First-principles data

Formula  Space group  Functional  Result
Ni5O5·H2O  P-1  r²SCAN+U+rVV10  cell volume V 222.3 Å³; number of formula units Z 2
RhIn2  P4/mmm  BEEF-vdW  cell volume V (3 atoms) 66.87 Å³; volume per atom 22.29 Å³
baddeleyite-type HfO2  -  DFT-PBEsol  cell volume V (12 atoms) 137.0 Å³
Ca3WO6  R-3  r²SCAN+U  cell volume V (hexagonal axes) 832.8 Å³; number of formula units Z 6; volume per atom 13.88 Å³
KVTe2O8  C2/m  SevenNet-l3i5 (machine-learned potential)  cell volume V (Z = 2) 417.9 Å³
defect chalcopyrite ZnGa2Se4  I-4  MACE-MPA-0 (machine-learned potential)  cell volume V (14 atoms) 355.0 Å³
CuAgGe2N2O2  Pm  hybrid DFT (HSE06)  cell volume V (Z = 1) 113.9 Å³
BaCaAu2Bi2  C2/m  DFT (r2SCAN)  cell volume V (12 atoms) 357.1 Å³
Ag2SiS2Se  Imm2  DFT-PBEsol  cell volume V 261.7 Å³; number of atoms in the cell 12
ordered Hf0.25Zr0.75O2  P-4m2  SevenNet-0 (machine-learned potential)  cell volume V 139.5 Å³; number of atoms in the cell 12; volume per atom 11.62 Å³
PbCdS2  P3m1  MACE-MPA-0 (machine-learned potential)  cell volume V 123.1 Å³; number of formula units Z 1
ortho-II Ba4Y2Cu6O13  -  DFT (r2SCAN)  cell volume V 348.0 Å³; number of formula units Z 1
Pb2ThF8  P4/mmm  hybrid DFT (HSE06)  cell volume V 217.4 Å³; number of atoms in the cell 11; volume per atom 19.76 Å³
Ca3Cu2Zn2P4  P-3m1  DFT (r2SCAN)  cell volume V (Z = 1) 204.8 Å³
MgTi2C  R3m  PET-OMAD-S (machine-learned potential)  cell volume V (hexagonal axes) 180.1 Å³; number of formula units Z 3
KLa4Ti12Bi18  C2/m  r²SCAN+rVV10  cell volume V (Z = 2) 1814 Å³
Cu3AgGe2S4Te2  P1  MACE-MPA-0 (machine-learned potential)  cell volume V 270.9 Å³; number of formula units Z 1; volume per atom 22.57 Å³
HgZn3Te4  R3m  DFT (LDA)  cell volume V (hexagonal axes) 694.0 Å³; number of formula units Z 3
Ca2AuZn  P21/m  DFT (r2SCAN)  cell volume V 205.4 Å³; number of atoms in the cell 8
Na15MgRh8F48  P312  DFT (r2SCAN)  cell volume V 936.7 Å³; number of formula units Z 1
RbTaF6  P312  DFT-PBE  cell volume V 186.9 Å³; number of formula units Z 1
Cd2HgS3  P-4m2  Stillinger-Weber (force field)  cell volume V (12 atoms) 299.2 Å³
AgSbS2  Pnma  hybrid DFT (HSE06)  cell volume V (Z = 4) 383.3 Å³
Mg2Zr6Co5Ru3  Pm  DFT-PBEsol  cell volume V (Z = 1) 247.7 Å³
MgMnP  P4/nmm  DFT (r2SCAN)  cell volume V 87.24 Å³; number of formula units Z 2
LiCeTiO4  P4/nmm  DFT (r2SCAN)  cell volume V (14 atoms) 169.3 Å³
Cu2O3  P21/m  r²SCAN+rVV10  cell volume V 99.70 Å³; number of formula units Z 2
Ba2LuMoO6  Immm  r²SCAN+U  cell volume V 290.0 Å³; number of atoms in the cell 20
Hg2GeTe4  P212121  r²SCAN+rVV10  cell volume V (Z = 4) 921.5 Å³
NiTi2NbN5  Cm  hybrid DFT (HSE06)  cell volume V 194.9 Å³; number of atoms in the cell 18; volume per atom 10.83 Å³
MgSc2SiO6  R-3  r²SCAN+rVV10  cell volume V (hexagonal axes) 292.3 Å³; number of formula units Z 3
BaMgTe2  R-3m  hybrid DFT (HSE06)  cell volume V (hexagonal axes) 408.1 Å³; number of atoms in the cell 12